1. ordered GeTe0.75S0.25 [R-3m], temperature: 600, bands: hse06, carriers: holes, doping: 19: AMSET without the carriers' screening of phonons (r²SCAN's bands fitted to HSE06's, with spin-orbit coupling) AMSET-predicted Seebeck coefficient α at nh = 10¹⁹ cm⁻³ and T = 600 K 312 uV/K